Computed values

| Crystal | Symmetry | Case | Method | Remark | Result |
|---|---|---|---|---|---|
| YSAt | No. 11 | - | DFT (LDA) | - | harmonic mean of the directional hole effective masses 0.680 mₑ; G_VRH 8.87 GPa; VRH-averaged elastic modulus E 23.18 GPa; isotropic Poisson ratio (VRH) 0.307; polycrystalline longitudinal sound velocity 2.401 km s⁻¹ |
| Ga2Y3N5 | R3m | - | DFT (r2SCAN) | - | harmonic mean of the directional hole effective masses 4.345 mₑ |
| Au3NbS3Te | R3m | - | HISS | - | harmonic mean of the directional hole effective masses 0.449 mₑ; G_VRH 19.42 GPa; VRH-averaged elastic modulus E 48.92 GPa; C11 63.14 GPa; C12 20.69 GPa; C13 23.72 GPa |
| scandium thiophosphate | No. 2 | -1.5% biaxial strain in the (001) plane | rMS-RPBEl | - | harmonic mean of the directional hole effective masses 1.249 mₑ |
| NaLiRaSnS₄ | No. 82 | - | mBJ | doubtful | harmonic mean of the directional hole effective masses 1.905 mₑ |
| Ca₂Pb₂SbPAs₂ | No. 1 | - | DFT (r2SCAN) | - | harmonic mean of the directional hole effective masses 0.442 mₑ |
| Zr₄N₄At₃Br | No. 42 | - | r2SCAN+D3(BJ) | - | harmonic mean of the directional hole effective masses 0.465 mₑ |
| Sr2Al2O5 | C2/m | - | DFT (r2SCAN) | doubtful | harmonic mean of the directional hole effective masses 2.172 mₑ |
| AsS₃F | No. 7 | - | SOGGA11 | - | harmonic mean of the directional hole effective masses 0.982 mₑ |
| MgSc₂SnN₄ | No. 25 | - | TM | - | harmonic mean of the directional hole effective masses 0.283 mₑ |
| CsPCl₆ | No. 216 | - | WC | doubtful | harmonic mean of the directional hole effective masses 3.626 mₑ |
| Mg₃Al₂O₆ | No. 160 | - | DFT (r2SCAN) | - | harmonic mean of the directional hole effective masses 2.951 mₑ |